r²SCAN+rVV10 run on orthorhombic VOTe (space group Pmmn, No. 59) finished: volume of the unit cell = 105.2 Å³, number of formula units Z = 2
r2SCAN meta-GGA run on triclinic Ba2Te7O16 (space group P1, No. 1) finished: cell volume (25 atoms) = 457.5 Å³
GGA-PBEsol run on CuAl5Se8 (space group F-43m) finished: unit-cell volume (Z = 4) = 1162 Å³
r2SCAN meta-GGA run on monoclinic MnZrO4 (space group P2/c, No. 13) finished: cell volume (12 atoms) = 123.2 Å³
r²SCAN+U run on Ra3CoNb2O9 (space group P-3m1) finished: conventional cell volume (15 atoms) = 214.5 Å³
PET-MAD-S 1.6 (machine-learned potential) run on tetragonal LiY2Cu2 (space group P4/mbm, No. 127) finished: unit-cell volume (10 atoms) = 214.1 Å³, volume per atom = 21.41 Å³
r2SCAN meta-GGA run on In2Hf5N3 (space group R-3m) finished: cell volume (hexagonal axes, 30 atoms) = 470.1 Å³, volume per atom = 15.67 Å³
DFT-LDA run on monoclinic YSc2AlN4 (space group C2/m, No. 12) finished: unit cell volume (16 atoms) = 178.2 Å³
r2SCAN meta-GGA run on cubic CaCuH3 (space group Pm-3m, No. 221) finished: cell volume (5 atoms) = 46.47 Å³, volume per atom = 9.295 Å³
r²SCAN+SOC run on trigonal Ta2TiCo9 (space group P-3m1, No. 164) finished: conventional cell volume = 137.7 Å³, number of formula units Z = 1, volume per atom = 11.47 Å³
PET-OMat-S (machine-learned potential) run on YbPtSb (space group F-43m) finished: unit-cell volume = 281.1 Å³, number of formula units Z = 4
optB88-vdW run on Cr2S3Se (space group P3m1) finished: volume of the unit cell (6 atoms) = 103.7 Å³, volume per atom = 17.29 Å³
r2SCAN meta-GGA run on Cs2InBi (space group Ibca) finished: volume of the unit cell (64 atoms) = 3121 Å³
r2SCAN meta-GGA run on Ba3Lu2O6 (space group I4/mmm) finished: volume of the conventional unit cell (22 atoms) = 395.8 Å³
r²SCAN+rVV10 run on Ti4Se3Te5 (space group Cm) finished: cell volume = 617.9 Å³, number of atoms in the cell = 24
MACE-MPA-0 (machine-learned potential) run on tetragonal SiGe2N4 (space group I-42d, No. 122) finished: conventional cell volume (Z = 4) = 310.0 Å³, volume per atom = 11.07 Å³
PET-OMat-S (machine-learned potential) run on α-Sr2CrO4 (space group I4/mmm) finished: unit-cell volume = 188.2 Å³, number of formula units Z = 2, volume per atom = 13.45 Å³
optB88-vdW run on monoclinic Sb3Ga3P2As4 (space group Cm, No. 8) finished: volume of the conventional unit cell (24 atoms) = 614.9 Å³
HSEsol run on cubic Cr6AlP (space group Pm-3, No. 200) finished: unit cell volume (Z = 1) = 86.70 Å³
LAK run on tetragonal Fe2Ge3 (space group P-4c2, No. 116) finished: cell volume = 302.2 Å³, number of atoms in the cell = 20
DFT-LDA run on tetragonal BaO2 (space group I41/amd, No. 141) finished: volume of the unit cell (Z = 4) = 271.9 Å³
DFT-LDA run on GaAl2P3 (space group I-4m2) finished: cell volume V = 241.1 Å³, number of atoms in the cell = 12
r2SCAN meta-GGA run on Ti4GeSb2 (space group I4/mcm) finished: volume of the conventional unit cell = 532.6 Å³, number of formula units Z = 4
r2SCAN meta-GGA run on orthorhombic TiRh8Sn2 (space group Immm, No. 71) finished: volume of the conventional unit cell (Z = 2) = 344.5 Å³, volume per atom = 15.66 Å³
PET-MAD-S 1.6 (machine-learned potential) run on LaPdAl2 (space group Cmcm) finished: cell volume V = 348.6 Å³, number of atoms in the cell = 16
r2SCAN meta-GGA run on Zn5S3SeTe (space group R3m) finished: unit-cell volume (hexagonal axes) = 656.5 Å³, number of formula units Z = 3, volume per atom = 21.88 Å³
r2SCAN meta-GGA run on tetragonal ZrAu4 (space group I4/m, No. 87) finished: conventional cell volume = 180.3 Å³, number of atoms in the cell = 10
HSE06 hybrid DFT run on cubic Sr2TiRuO6 (space group Fm-3m, No. 225) finished: unit-cell volume (40 atoms) = 474.5 Å³
rMS-RPBEl run on cubic SrRhAs (space group P213, No. 198) finished: unit cell volume = 283.0 Å³, number of formula units Z = 4
HSE06 hybrid DFT run on trigonal SrGe2Te3 (space group P-3m1, No. 164) finished: cell volume V (Z = 1) = 181.0 Å³
PET-OMat-S (machine-learned potential) run on tetragonal PbFe2SnO6 (space group P4/mmm, No. 123) finished: unit cell volume = 119.5 Å³, number of atoms in the cell = 10
GGA-PBE run on triclinic CsAlGe2Te6 (space group P1, No. 1) finished: unit cell volume = 382.5 Å³, number of formula units Z = 1